Calculated properties

Task: estimate the optPBE-vdW result for a (001)-oriented Hf$_{2}$CoNi$_{6}$ surface (C2/m) (17.8 Å thick layer).
Answer: total magnetic moment per atom 0.08 Bohr magnetons per atom

Q: What does r2SCAN+U give for CsV(SO$_{4}$)$_{2}$ (P$\bar{3}$)?
A: The highest lattice vibrational frequency is 1271 cm-1, the mean phonon frequency is 484 cm-1, the Debye temperature Θ$_{D}$ based on the mean phonon frequency ⟨ω⟩ is 928 K, the widest phononic band gap is 315 cm-1, the zero-point vibrational energy is 90.0 meV per atom and the c$_{V}$(298 K) is 0.522 kJ/(kg K).

Task: estimate the r²SCAN result for V$_{4}$CP$_{2}$ (P$\bar{6}$2m).
Answer: total magnetic moment per atom 0.03 Bohr magnetons per atom

Task: estimate the r²SCAN result for Ca$_{2}$AlVO$_{6}$ (C2/m).
Answer: ΔE$_{hull}$ 49 meV per atom, E$_{coh}$ per atom 6.06 eV/atom and density 4.11 g/cm³

Q: What does PBEsol give for a (100)-oriented In$_{3}$Ga$_{2}$Sn$_{2}$ surface (C2/m) (10.2 Å thick layer) (remark: doubtful)?
A: The electronic DOS in a window of about ±0.2 eV centered on the Fermi energy is 0.438 states/eV per atom.

Q: What does HSE06 + SOC give for p-type transport in nickel monophosphide (NiP) (Pbca)?
A: The thermoelectric power (TEP) at 900 K with doping of 1e+18 per cubic centimetre is -5 μV/K, the thermoelectric power (TEP) at 900 K with doping of 1e+19 per cubic centimetre is -5 μV/K, the thermoelectric power (TEP) at 900 K with doping of 1e+20 per cubic centimetre is -4 μV/K and the thermoelectric power (TEP) at 900 K with doping of 1e+21 per cubic centimetre is 4 μV/K.

Q: What does r2SCAN+rVV10 give for BiMnSe$_{2}$ (R$\bar{3}$m)?
A: The B$_{0}$ is 61 GPa.

Task: estimate the r²SCAN result for Ca$_{2}$CoFe$_{2}$N$_{3}$ (Cc) (remark: the magnetic order is undecided).
Answer: maximum local magnetic moment 2.38 μ_B and μ$_{0M}$ 0.22 T